Ca2UAs2O10 (C2/m) by PBEsol (remark: doubtful) => reciprocal of the direction-averaged inverse hole effective mass 3.054 mₑ
C17H13AgClN3O4S (P-1, #2) by r²SCAN+rVV10 => main component V_zz of the EFG tensor at Cl 35.6 ×10²¹ V/m², electric field gradient asymmetry η at the chlorine nucleus 0.17, abs(C_Q) for Cl 70.2 MHz, position of the highest-frequency peak in the chlorine NQR spectrum 35.3 MHz
PuCoSbH (P3m1) by r²SCAN => net magnetic moment μ 0.00 μB per atom
Ag2Ca2Ga (C2/m, #12) by r²SCAN => calculated bandgap 0.00 eV
Au6Sn3Bi (Cmc21), (100) surface, 9.3 Å film by PBEsol => WF 4.17 eV
As4SeY5 (Immm, #71) by r²SCAN => centre of gravity of the occupied Se 4p states with respect to the Fermi energy -4.72 eV
CsLuS2 (P63/mmc), at 300 K by r²SCAN+rVV10 => Λ_median of heat-carrying phonons 27 nm, median v_g (heat carriers) 2.0 km s⁻¹, median lifetime of the phonons responsible for heat conduction 15 ps
Ag6O8SeSi (I4_1/amd, #141) by r²SCAN => square root of the c-axis mean-square displacement (MSD) of Ag at 298 K 0.116 Å, rms vibrational amplitude of silver in a direction perpendicular to c at 298 K 0.116 Å, square root of the c-axis mean-square displacement (MSD) of Si at 298 K 0.087 Å, rms vibrational amplitude of silicon in a direction perpendicular to c at 298 K 0.085 Å, square root of the c-axis mean-square displacement (MSD) of Se at 298 K 0.088 Å, rms vibrational amplitude of selenium in a direction perpendicular to c at 298 K 0.089 Å